DFT results

| Crystal | Symmetry | Method | Elastic stiffness c44 [GPa] | Hill-averaged Poisson ratio | H_V (empirical estimate) [GPa] | Polycrystalline longitudinal elastic wave velocity v_l [km s⁻¹] | Aggregate shear-wave velocity V_S [km s⁻¹] | Debye temperature from elastic wave velocities [K] |
|---|---|---|---|---|---|---|---|---|
| Al1 B1 Ga2 N4 | P-42m | PET-OMat-S (machine-learned potential) | 179.9 | 0.227 | 21.13 | 8.965 | 5.329 | 820.1 |